First-principles data

compound, symmetry, case, theory, result
silver tantalum telluride (Ag3TaTe4), P-43m, (100) surface plane, r2SCAN+rVV10, E_surf 0.40 J m-2
intermetallic NiZnAl4, I4/mcm, spin-orbit: if heavy, DFT-r2SCAN, "r2SCAN logarithmically averaged phonon energy ħω_log, with the spin-orbit coupling correction if any 21.4 meV; clean-limit London penetration depth (r2SCAN, with any spin-orbit correction) 46 nm; ξ_clean (r²SCAN, incl. spin-orbit coupling correction, if any) 2563 nm; product λ⟨ω²⟩ of EPC constant and mean square phonon frequency in r2SCAN, with any SOC correction 272 meV²"
2H-NbSe2, P63/mmc, "Ta substituting for Nb, 1 in 8", rVV10, density of states within about 0.4 eV of the Fermi energy 0.734 states/eV per atom
Ti2Ru7, Fmmm, +1% uniaxial strain along [001], DFT-HSE06, theoretical bandgap 0.00 eV